- trigonal CuPt₂Co₅ in P3m1: PET-OMat-S (machine-learned potential) volume of the unit cell 99.91 Å³, number of formula units Z 1, volume per atom 12.49 Å³
- cubic Al₂RuLi in Fm3̄m: DFT (PBEsol) cell volume V (16 atoms) 213.6 Å³
- Co7Pt2B in Cmcm: r2SCAN meta-GGA volume of the unit cell 456.0 Å³, number of atoms in the cell 40, volume per atom 11.40 Å³
- tetragonal Al₂BiLa₃O₉ in P4/mmm: DFT (PBEsol) volume of the conventional unit cell (15 atoms) 192.6 Å³
- trigonal Co₄NbTa in P3̄m1: HSE06 hybrid DFT (remark: doubtful) unit-cell volume 162.3 Å³, number of formula units Z 2
- tetragonal Cu₄Pt₅Rh in P4/mmm: MACE-MPA-0 (machine-learned potential) unit-cell volume 140.8 Å³, number of formula units Z 1
- hexagonal Al₂Co in P6̄2m: r2SCAN meta-GGA unit-cell volume (Z = 3) 114.8 Å³, volume per atom 12.75 Å³
- orthorhombic Ga₂BaGe₂ in Cmcm: r2SCAN meta-GGA volume of the conventional unit cell (Z = 4) 483.5 Å³, volume per atom 24.17 Å³
- PbBr2 in P-3m1: rev-vdW-DF2 conventional cell volume 106.2 Å³, number of atoms in the cell 3
- AgHfGeO5 in C2/c: r2SCAN meta-GGA volume of the unit cell (Z = 4) 417.3 Å³
- tetragonal BeK₂O₂ in I4/mmm: r2SCAN meta-GGA cell volume V (10 atoms) 181.1 Å³
- monoclinic Sn₃Ge₃N₈ in C2: PET-OMAD-S (machine-learned potential) conventional cell volume (28 atoms) 363.3 Å³